DFT results

Formula & Symmetry & Theory & Result \\
\hline
orthorhombic Hg$_{4}$SeTe$_{3}$ & Pmm2, orthorhombic & Stillinger-Weber (force field) & cell volume V (8 atoms) 257.8 Å³; volume per atom 32.23 Å³ \\
hexagonal GaNi$_{2}$Ca & P6$_{3}$/mmc, hexagonal & r2SCAN meta-GGA & cell volume V (Z = 2) 142.1 Å³ \\
tetragonal In$_{3}$NaP$_{2}$Te$_{2}$ & P$\bar{4}$m2, tetragonal & r2SCAN meta-GGA & cell volume V 251.2 Å³; number of formula units Z 1 \\
Sn5BiSb4 & I4/mmm & DFT (PBEsol) & cell volume V 573.3 Å³; number of formula units Z 2 \\
Al3Sb2As & I-4m2 & MACE-MPA-0+D3(BJ) (machine-learned potential) & cell volume V (12 atoms) 319.4 Å³ \\
orthorhombic GaYb$_{2}$ & Pnma, orthorhombic & r2SCAN meta-GGA & cell volume V 310.9 Å³; number of atoms in the cell 12 \\
cubic CrCo$_{2}$Si & Fm$\bar{3}$m, cubic & r2SCAN meta-GGA & cell volume V 174.6 Å³; number of atoms in the cell 16 \\
tetragonal MgAs$_{2}$O$_{4}$ & P4$_{2}$/mbc, tetragonal & r2SCAN meta-GGA & cell volume V (28 atoms) 392.0 Å³; volume per atom 14.00 Å³ \\
tetragonal WLa$_{2}$O$_{6}$ & I$\bar{4}$2m, tetragonal & PET-OMAD-S (machine-learned potential) & cell volume V (Z = 2) 305.5 Å³; volume per atom 16.97 Å³ \\
rhombohedral In$_{2}$PAs & R3m, rhombohedral & DFT-LDA & cell volume V (hexagonal axes) 312.0 Å³; number of formula units Z 3; volume per atom 26.00 Å³ \\
orthorhombic K$_{4}$Ag$_{2}$SbBi & Amm2, orthorhombic & PET-OMAD-S (machine-learned potential) & cell volume V 540.3 Å³; number of formula units Z 2; volume per atom 33.77 Å³ \\
FeIrSe4 & P21/c & r2SCAN meta-GGA & cell volume V (Z = 2) 221.2 Å³ \\
tetragonal CoFe$_{4}$ & I4/mmm, tetragonal & DFT (PBEsol) & cell volume V (10 atoms) 110.1 Å³ \\
monoclinic barium orthotellurate & P2$_{1}$/c, monoclinic & r2SCAN meta-GGA & cell volume V 341.2 Å³; number of formula units Z 2 \\
tetragonal Bi$_{2}$IrNbHf$_{4}$ & I4/mcm, tetragonal & r²SCAN+rVV10 & cell volume V 670.7 Å³; number of formula units Z 4 \\
IrCuAl4 & P4/mmm & PET-OMat-S (machine-learned potential) & cell volume V (Z = 1) 101.9 Å³; volume per atom 16.98 Å³ \\